Simulation summary

compound & space group & functional & remark & result \\
\hline
rhombohedral Sc$_{2}$NTe & R$\bar{3}$m & DFT (r2SCAN) & - & formation energy relative to the convex hull 268 meV/atom; E$_{coh}$ 5.27 eV per atom; density of states at the Fermi energy 0.62 per eV per atom; bare Sommerfeld coefficient 5.88 mJ/(mol K²); crystal density 5.54 g/cm³; E$_{form}$ (SOC) -1.490 eV per atom \\
orthorhombic Ca$_{2}$Cu$_{5}$Ga$_{4}$ & Fmmm & DFT (r2SCAN) & - & formation energy relative to the convex hull 45 meV/atom; E$_{coh}$ 3.46 eV per atom; density of states at the Fermi energy 0.37 per eV per atom; bare Sommerfeld coefficient 9.6 mJ/(mol K²); crystal density 5.99 g/cm³ \\
tetragonal LaMgRhSi$_{2}$ & I$\bar{4}$m2 & DFT (r2SCAN) & - & formation energy relative to the convex hull 49 meV/atom; E$_{coh}$ 4.86 eV per atom; density of states at the Fermi energy 0.35 per eV per atom; bare Sommerfeld coefficient 4.10 mJ/(mol K²); crystal density 5.68 g/cm³ \\
rhombohedral Lu$_{2}$Cr$_{7}$N$_{9}$ & R$\bar{3}$ & r2SCAN, quasi-harmonic to first order, at constant pressure, with the electrons' part, if any & - & heat capacity at constant pressure at room temperature (r2SCAN) 338 J/(mol K) \\
tetragonal YTiAs & P4/nmm & DFT (r2SCAN) & - & formation energy relative to the convex hull 75 meV/atom; E$_{coh}$ 5.03 eV per atom; density of states at the Fermi energy 0.54 per eV per atom; bare Sommerfeld coefficient 3.84 mJ/(mol K²); crystal density 5.81 g/cm³ \\
tetragonal TiPtPd$_{2}$ & P4/mmm & PBEsol+DMFT & - & linear specific heat coefficient γ 2.468 mJ/(mol K²) \\
YCoSi & P4/nmm & PBEsol+DMFT & - & linear specific heat coefficient γ 4.080 mJ/(mol K²) \\
SrBe4ZrO7 & P63mc & r2SCAN, quasi-harmonic to first order, at constant pressure, with the electrons' part, if any & - & heat capacity at constant pressure at room temperature (r2SCAN) 209 J/(mol K) \\
amorphous hafnium scandium oxynitride (Hf$_{0.54}$Sc$_{0.46}$O$_{0.708}$N$_{0.708}$) & - & r2SCAN+rVV10 & a learned potential made the glass & lattice vibrational entropy at room temperature 2.35 k_B per atom; ZPVE 68.0 meV/atom \\
monoclinic Ba$_{3}$V$_{4}$O$_{13}$ & C2/c & DFT (r2SCAN) & - & vibrational contribution to the entropy at 50 K 64 J/(mol K); vibrational contribution to the entropy at 100 K 172 J/(mol K); vibrational contribution to the entropy at 200 K 354 J/(mol K); vibrational contribution to the entropy at 298 K 492 J/(mol K); vibrational contribution to the entropy at 600 K 784 J/(mol K); vibrational contribution to the entropy at 1000 K 1024 J/(mol K) \\
tetragonal Nb$_{2}$Rh$_{2}$In & I4/mmm & PBEsol+DMFT & - & linear specific heat coefficient γ 13.675 mJ/(mol K²) \\
tetragonal CaPd$_{2}$AsP & I4/mmm & DFT (r2SCAN) & - & formation energy relative to the convex hull 48 meV/atom; E$_{coh}$ 4.13 eV per atom; density of states at the Fermi energy 0.39 per eV per atom; bare Sommerfeld coefficient 4.60 mJ/(mol K²); crystal density 6.61 g/cm³ \\
Sc2SiBSe & P-6m2 & r2SCAN, harmonic, at constant volume & - & constant-volume heat capacity at 298 K (r2SCAN, harmonic approximation) 103.5 J/(mol K) \\
hexagonal LiBeP & P6$_{3}$/mmc & r2SCAN, harmonic, at constant volume & - & constant-volume heat capacity at 298 K (r2SCAN, harmonic approximation) 58.8 J/(mol K) \\
YScAs2 & R-3m & DFT (r2SCAN) & - & formation energy relative to the convex hull 17 meV/atom; E$_{coh}$ 5.16 eV per atom; density of states at the Fermi energy 0.09 per eV per atom; bare Sommerfeld coefficient 0.88 mJ/(mol K²); crystal density 5.22 g/cm³ \\
orthorhombic ZrVMo$_{14}$ & Cmmm & DFT (r2SCAN) & - & formation energy relative to the convex hull 38 meV/atom; E$_{coh}$ 5.59 eV per atom; density of states at the Fermi energy 0.52 per eV per atom; bare Sommerfeld coefficient 19.5 mJ/(mol K²); crystal density 9.77 g/cm³ \\